Calculated properties

Electrons as charge carriers in Pd4TiHf2As4 (Pm) was studied in r2SCAN+SOC (remark: The undoped crystal's own electrons and holes change the coefficient by 10 μV/K or more up to 10²⁰ per cm³ at 300 K, up to 10²¹ at 600 K and up to 10²¹ at 900 K, and the second set's often at heavier doping and lower temperature too. Those values, of which some even have their sign reversed, hang on the overlap, and on giving electrons and holes the same relaxation time. r2SCAN can close a real gap. HSE06 gives these bands no gap), where its Seebeck coefficient at room temperature and a carrier concentration of 1e+18 cm⁻³ equals 4 μV K⁻¹, its Seebeck coefficient at room temperature and a carrier concentration of 1e+19 cm⁻³ equals 2 μV K⁻¹, its Seebeck coefficient at room temperature and a carrier concentration of 1e+20 cm⁻³ equals -11 μV K⁻¹ and its Seebeck coefficient at room temperature and a carrier concentration of 1e+21 cm⁻³ equals -39 μV K⁻¹.

Within r2SCAN+rVV10 with HSE06 band edges, Li on Hg's site in HgCdTeSe (R3m) is found to have a (1-/0) level relative to the valence band maximum of 0.03 eV and a (1-/0) level's depth below the conduction band minimum of 0.38 eV.

Pb substituting for Sb (site 3 of 4) in Ge2Sb4SeTe7 (Pm) (1 in 8) was studied in optB86b-vdW, where its calculated HOMO-LUMO gap equals 0.000 eV.

Within r2SCAN+rVV10, La(100) [Fm-3m] on a LiF(100) [Fm-3m] substrate is found to have a shortest interatomic distance across the interface of 3.05 Å and an interface dipole Δ of 1.26 eV.

Within DFT-r2SCAN, Ti3CN (P3112) is found to have an E_f of -1.28 eV per atom.

Within OFR2, Ni11AsSi4 (Ama2) (two solute atoms far from each other) is found to have an electronic density of states near the Fermi level (within about 0.4 eV) of 0.680 states/eV per atom.

Within r2SCAN+rVV10, IrBa4Se (C2/m) is found to have a Bader volume averaged over Ba sites of 48.1 Å^3, a Bader volume averaged over Ir sites of 45.3 Å^3 and a Bader volume averaged over Se sites of 42.5 Å^3.

BiRb2CsF6 (R3) was studied in SevenNet-l3i5 (machine-learned potential), where its cell volume per atom equals 23.8 A^3/atom.

V2Cd3O8 (P4_332) was studied in r2SCAN+U, where its density equals 5.46 g/cc and its formation energy ΔEcp relative to the most competing phases equals 6 meV per atom.

the ZrSiS–1L arsenene interface was studied in r2SCAN+rVV10, where its unrelaxed interfacial cleavage energy equals 0.262 J/m^2, its vertical distance between the monolayer and the surface equals 3.34 Å, its work function Φ of the contact equals 4.82 eV and its change in E_vac after adding the 2D layer equals 0.0263 eV.

SnZn2GeAs4 (Ama2) was studied in SevenNet-0 (machine-learned potential), where its cell volume per atom equals 25.0 A^3/atom.

Ge13Si (R3) was studied in DFT-r2SCAN, where its a-axis lattice constant equals 10.57 Å and its lattice constant c equals 9.792 Å.

IrCdRbBrCl5 (P1) was studied in TM, where its calculated Eg equals 2.26 eV.

Within r2SCAN+rVV10, In2Te5 (I4/m) is found to have an average vibrational frequency of the indium atoms of 112 1/cm and an average vibrational frequency of the tellurium atoms of 95 1/cm.

NaK5F6 (C2/m) was studied in r2SCAN+SOC, where its valence-band spin splitting equals 0.00 meV, its valence-band spin-splitting coefficient α equals 0.00 eV Å, its spin-splitting energy ΔE (CB) equals 0.00 meV and its CB spin-splitting coefficient α equals 0.00 eV Å.

The point defect As_F in ZnSrAsF (P4/nmm) was studied in DFT-HSE06, where its (1+/2+) level relative to the valence band maximum equals 0.55 eV, its (1+/2+) level's depth below the conduction band minimum equals 0.95 eV, its (0/1+) level relative to the valence band maximum equals 0.59 eV, its (0/1+) level's depth below the conduction band minimum equals 0.91 eV, its (1-/0) level relative to the valence band maximum equals 1.47 eV and its (1-/0) level's depth below the conduction band minimum equals 0.03 eV.

anatase HfO2 (I41/amd) (+1% uniaxial strain along [001]) was studied in DFT-r2SCAN, where its a-axis lattice constant equals 3.967 Å, its lattice constant c equals 10.58 Å, its density equals 8.398 g/cc, its mean nearest-neighbour distance equals 2.049 Å, its minimum distance from Hf to its nearest neighbors equals 2.049 Å and its longest Hf bond length in the first coordination shell equals 2.129 Å. When unstrained HfO2 (phase not stated) is measured, the density is 10.108 g/cm³ (X-ray diffraction).

AlInZr6 (P4/mmm) was studied in DFT-r2SCAN, where its N(EF) equals 0.69 per eV per atom.

Within DFT-r2SCAN, IrPd3Ge2 (Ibam) is found to have a 5d orbital population per Ir atom (occupied states) of 8.1, an occupied Ir 5d band centre relative to EF of -2.86 eV, a 4d orbital population per Pd atom (occupied states) of 9.3, an occupied Pd 4d band centre relative to EF of -2.89 eV, a 4s orbital population per Ge atom (occupied states) of 1.4 and an occupied Ge 4s band centre relative to EF of -9.20 eV.

Ni3YAs2 (P-3m1) was studied in DFT-r2SCAN, where its E_f equals -0.70 eV per atom.

Within r2SCAN+rVV10, LaSb(100) [Fm-3m] on a SnS2(0001) [P-3m1] substrate is found to have a shortest interatomic distance across the interface of 2.96 Å and an interface dipole Δ of -1.39 eV.

ScRh3Zn2 (P-3m1) was studied in DFT-r2SCAN, where its ρλ along the worst axis equals 17.8 ×10⁻¹⁶ Ω m².

Within DFT-HSE06, In2Mn3Cl8 (C2/m) is found to have a calculated minimum direct band gap of 4.24 eV.

Within DFT (LDA), SnCaSeO6 (P312) is found to have a conduction-band effective mass of 0.47 m₀.